First-principles data

| Compound | Symmetry | System | Theory | Remark | Result |
|---|---|---|---|---|---|
| tellurium(VI) oxide (TeO₃) | Pnna | holes in the valence band | r2SCAN+SOC | - | Seebeck coefficient at 300 K (doping 1e+18 per cm³) 658 μV/K; Seebeck coefficient at 300 K (doping 1e+19 per cm³) 460 μV/K; Seebeck coefficient at 300 K (doping 1e+20 per cm³) 266 μV/K; Seebeck coefficient at 300 K (doping 1e+21 per cm³) 108 μV/K |
| Cs₄CaMg₃F₁₂ | R3̄m | electron carriers | r2SCAN+SOC | - | Seebeck coefficient at 300 K (doping 1e+18 per cm³) -393 μV/K; Seebeck coefficient at 300 K (doping 1e+19 per cm³) -203 μV/K; Seebeck coefficient at 300 K (doping 1e+20 per cm³) -63 μV/K |
| Cd₂SnSiP₄ | I4̄ | electron carriers | r2SCAN+SOC | - | Seebeck coefficient at 300 K (doping 1e+18 per cm³) -277 μV/K; Seebeck coefficient at 300 K (doping 1e+19 per cm³) -144 μV/K; Seebeck coefficient at 300 K (doping 1e+20 per cm³) -79 μV/K; Seebeck coefficient at 300 K (doping 1e+21 per cm³) -41 μV/K |
| Pt4SeS3 | P-4m2 | electrons | r2SCAN+SOC | The undoped crystal's own electrons and holes change the coefficient by 10 μV/K or more up to 10¹⁸ per cm³ at 600 K and up to 10¹⁹ at 900 K, and the second set's often at heavier doping and lower temperature too. Those values hang on the gap, and on giving electrons and holes the same relaxation time. r2SCAN usually makes a gap too narrow. HSE06 gives these bands a gap of 1.44 eV | Seebeck coefficient at 300 K (doping 1e+18 per cm³) -511 μV/K; Seebeck coefficient at 300 K (doping 1e+19 per cm³) -314 μV/K; Seebeck coefficient at 300 K (doping 1e+20 per cm³) -134 μV/K; Seebeck coefficient at 300 K (doping 1e+21 per cm³) -51 μV/K |
| GaF3 | Cmcm | electrons | HSE06+SOC | - | Seebeck coefficient at 300 K (doping 1e+18 per cm³) -405 μV/K; Seebeck coefficient at 300 K (doping 1e+19 per cm³) -214 μV/K; Seebeck coefficient at 300 K (doping 1e+20 per cm³) -69 μV/K |
| Y₂Mo₄O₁₅ | P2₁/c | holes in the valence band | HSE06+SOC | The holes are so heavy that they may hop rather than move in bands, which the calculation assumes | Seebeck coefficient at 300 K (doping 1e+18 per cm³) 734 μV/K; Seebeck coefficient at 300 K (doping 1e+19 per cm³) 536 μV/K; Seebeck coefficient at 300 K (doping 1e+20 per cm³) 337 μV/K; Seebeck coefficient at 300 K (doping 1e+21 per cm³) 140 μV/K |
| barium magnesium carbonate (BaMg(CO₃)₂) | R3̄m | holes in the valence band | HSE06+SOC | - | Seebeck coefficient at 300 K (doping 1e+18 per cm³) 600 μV/K; Seebeck coefficient at 300 K (doping 1e+19 per cm³) 402 μV/K; Seebeck coefficient at 300 K (doping 1e+20 per cm³) 212 μV/K; Seebeck coefficient at 300 K (doping 1e+21 per cm³) 63 μV/K |
| AuAsS | Pca21 | holes | HSE06+SOC | - | Seebeck coefficient at 300 K (doping 1e+18 per cm³) 550 μV/K; Seebeck coefficient at 300 K (doping 1e+19 per cm³) 353 μV/K; Seebeck coefficient at 300 K (doping 1e+20 per cm³) 170 μV/K; Seebeck coefficient at 300 K (doping 1e+21 per cm³) 42 μV/K |
| orthorhombic-I zirconium(IV) oxide | - | electron carriers | HSE06+SOC | - | Seebeck coefficient at 300 K (doping 1e+18 per cm³) -577 μV/K; Seebeck coefficient at 300 K (doping 1e+19 per cm³) -380 μV/K; Seebeck coefficient at 300 K (doping 1e+20 per cm³) -194 μV/K; Seebeck coefficient at 300 K (doping 1e+21 per cm³) -76 μV/K |
| rock-salt magnesium monosulfide | - | electron carriers | HSE06+SOC | - | Seebeck coefficient at 300 K (doping 1e+18 per cm³) -452 μV/K; Seebeck coefficient at 300 K (doping 1e+19 per cm³) -258 μV/K; Seebeck coefficient at 300 K (doping 1e+20 per cm³) -95 μV/K; Seebeck coefficient at 300 K (doping 1e+21 per cm³) -24 μV/K |
| GeSi₂O₆ | C2/c | holes in the valence band | HSE06+SOC | - | Seebeck coefficient at 300 K (doping 1e+18 per cm³) 638 μV/K; Seebeck coefficient at 300 K (doping 1e+19 per cm³) 441 μV/K; Seebeck coefficient at 300 K (doping 1e+20 per cm³) 250 μV/K; Seebeck coefficient at 300 K (doping 1e+21 per cm³) 103 μV/K |
| SrMgSn | Pnma | holes in the valence band | HSE06+SOC | - | Seebeck coefficient at 300 K (doping 1e+18 per cm³) -16 μV/K; Seebeck coefficient at 300 K (doping 1e+19 per cm³) 26 μV/K; Seebeck coefficient at 300 K (doping 1e+20 per cm³) 54 μV/K; Seebeck coefficient at 300 K (doping 1e+21 per cm³) 22 μV/K |
| Zn₃TeSe₂ | Cc | electron carriers | r2SCAN+SOC | - | Seebeck coefficient at 300 K (doping 1e+18 per cm³) -229 μV/K; Seebeck coefficient at 300 K (doping 1e+19 per cm³) -79 μV/K; Seebeck coefficient at 300 K (doping 1e+20 per cm³) -22 μV/K |
| Ga4Sb3As | P-43m | electrons | HSE06+SOC | - | Seebeck coefficient at 300 K (doping 1e+18 per cm³) -246 μV/K; Seebeck coefficient at 300 K (doping 1e+19 per cm³) -89 μV/K; Seebeck coefficient at 300 K (doping 1e+20 per cm³) -31 μV/K |
| Ba3YIrO6 | R-3c | electrons | r2SCAN+SOC | - | Seebeck coefficient at 300 K (doping 1e+18 per cm³) -626 μV/K; Seebeck coefficient at 300 K (doping 1e+19 per cm³) -428 μV/K; Seebeck coefficient at 300 K (doping 1e+20 per cm³) -233 μV/K; Seebeck coefficient at 300 K (doping 1e+21 per cm³) -84 μV/K |
| InMo₃Se₃ | P6₃/m | holes in the valence band | r2SCAN+SOC | The undoped crystal's own electrons and holes change the coefficient by 10 μV/K or more up to 10²⁰ per cm³ at 300 K, up to 10²⁰ at 600 K and up to 10²⁰ at 900 K, and the second set's often at heavier doping and lower temperature too. Those values, of which some even have their sign reversed, hang on the overlap, and on giving electrons and holes the same relaxation time. r2SCAN can close a real gap. HSE06 gives these bands no gap | Seebeck coefficient at 300 K (doping 1e+20 per cm³) 12 μV/K; Seebeck coefficient at 300 K (doping 1e+21 per cm³) -11 μV/K |